First-principles data

SrZrN₂ [R3̄m] | r2SCAN meta-GGA | magnetic moment 0.00 μB per formula unit
Cu₇S₃Cl₄ [P3m1] | r2SCAN meta-GGA | magnetic moment 0.00 μB per formula unit